{"formula": "L21 Ru₂MnGe", "xc": "DFT-HSE06", "remark": "in its own antiferromagnetic order", "net magnetic moment [μB per formula unit]": 0.00}
{"formula": "Ca1 Cu2 Sn2", "sg": "I4/mmm", "xc": "DFT-r2SCAN", "net magnetic moment [μB per formula unit]": 0.00}
{"formula": "Mg2NiZnGe2", "sg": "P-4m2", "xc": "DFT-PBEsol", "net magnetic moment [μB per formula unit]": 0.00}
{"formula": "Ba3 Bi1 O1", "sg": "Pm3̄m", "xc": "r2SCAN+rVV10", "net magnetic moment [μB per formula unit]": 0.00}